Computed values

LiCoPd₂Be₁₄ (P3m1) by DFT-r2SCAN => density 4.25 g/cm³, energy above competing phases 15 meV/atom, cohesive energy 4.01 eV/atom, states at Fermi level 0.21 per eV per atom